With MACE-MPA-0 (machine-learned potential), we obtain for MgZnO2 (space group P3m1) a unit cell volume (4 atoms) of 49.04 Å³.
Calculations on L12 scandium trialuminide with MS2 yield a unit cell volume of 68.08 Å³ and a number of formula units Z of 1.
Calculations on Sr2Ru2CP2 (space group C2/m) with PBEsol yield a unit cell volume of 258.8 Å³ and a number of formula units Z of 2.
Calculations on YBiS3 (space group P21/m) with r2SCAN+rVV10 yield a unit cell volume of 257.9 Å³ and a number of formula units Z of 2.
Calculations on TiSn2S4Se2 (space group C2/m) with r2SCAN+rVV10 yield a unit cell volume of 415.6 Å³ and a number of formula units Z of 2.
With r2SCAN, we obtain for Cs3RbC4N4 (space group Fmm2) a unit cell volume of 1444 Å³ and a number of formula units Z of 4.
With PBEsol, we obtain for Pb4S6SeTe (space group R3m) a unit cell volume (hexagonal axes) of 1028 Å³ and a number of formula units Z of 3.
Calculations on La2Ba2S3OCl2 (space group Pm) with HSE06 yield a unit cell volume (10 atoms) of 336.4 Å³.
With revPBE+D3(BJ), we obtain for Cs2LiBiBr6 (space group P4/mmm) a unit cell volume (10 atoms) of 364.5 Å³.
Calculations on PbTe2 (space group I4/mcm) with r2SCAN yield a unit cell volume (Z = 4) of 405.7 Å³.
With SevenNet-0 (machine-learned potential), we obtain for Ba3CdV2O9 (space group P-3m1) a unit cell volume of 209.9 Å³, a number of atoms in the cell of 15 and a volume per atom of 13.99 Å³.
With PET-MAD-S 1.6 (machine-learned potential), we obtain for Cd2HgTe3 (space group P3m1) a unit cell volume (6 atoms) of 211.8 Å³.
With r2SCAN, we obtain for YNiAs (space group P63/mmc) a unit cell volume of 108.8 Å³ and a number of atoms in the cell of 6.
Calculations on indium oxide hydroxide (space group Pmn21) with HSE06 yield a unit cell volume (Z = 2) of 80.24 Å³.
With SCAN+rVV10, we obtain for chalcopyrite BeSnAs2 (space group I-42d) a unit cell volume (Z = 4) of 352.0 Å³ and a volume per atom of 22.00 Å³.
Calculations on dolomite CaMgC2O6 with MACE-MPA-0 (machine-learned potential) yield a unit cell volume (hexagonal axes) of 330.8 Å³ and a number of atoms in the cell of 30.
With r2SCAN, we obtain for hexagonal pentatitanium trisilicide a unit cell volume of 245.3 Å³, a number of formula units Z of 2 and a volume per atom of 15.33 Å³.
Calculations on Hf2ZnC (space group P63/mmc) with r2SCAN yield a unit cell volume of 130.3 Å³ and a number of atoms in the cell of 8.
With PET-OMat-S (machine-learned potential), we obtain for Ta5Nb2Ni6 (space group R-3m) a unit cell volume (hexagonal axes, Z = 3) of 566.6 Å³.
Calculations on Ba3TaNb4O15 (space group P4/mbm) with r2SCAN yield a unit cell volume of 637.6 Å³ and a number of formula units Z of 2.
With LDA, we obtain for HfNb2N3 (space group P-3m1) a unit cell volume (6 atoms) of 64.54 Å³.
Calculations on Ca4SbSe2Cl (space group I4/mmm) with r2SCAN yield a unit cell volume (Z = 2) of 444.6 Å³.
Calculations on Pd4Pb4GeAs (space group Cm) with r2SCAN+rVV10 yield a unit cell volume of 426.2 Å³ and a number of atoms in the cell of 20.
With PBEsol, we obtain for Sn2C3Si3 (space group P3m1) a unit cell volume of 135.8 Å³ and a number of formula units Z of 1.
Calculations on Ru4CuPt3Al8 (space group I4/mmm) with PBEsol yield a unit cell volume (Z = 2) of 428.6 Å³.
Calculations on NbNiOs2 (space group Cmcm) with r2SCAN yield a unit cell volume (Z = 4) of 224.0 Å³ and a volume per atom of 14.00 Å³.
Calculations on Ca2Pt3Si (space group R-3m) with PBEsol yield a unit cell volume (hexagonal axes, 18 atoms) of 316.6 Å³.
Calculations on ω-columbium with PBEsol yield a unit cell volume (3 atoms) of 53.57 Å³.
Calculations on copper monoxide (space group P3m1) with r2SCAN yield a unit cell volume (10 atoms) of 111.2 Å³ and a volume per atom of 11.12 Å³.
Calculations on Ba4Cl3FAt4 (space group I-42m) with SCAN+rVV10 yield a unit cell volume (24 atoms) of 841.0 Å³.
With PBEsol, we obtain for Hf5TaC6 (space group C2/m) a unit cell volume (Z = 2) of 287.7 Å³.
Calculations on Cu3Zn5Al3 (space group R3m) with r2SCAN yield a unit cell volume (hexagonal axes, 33 atoms) of 451.1 Å³.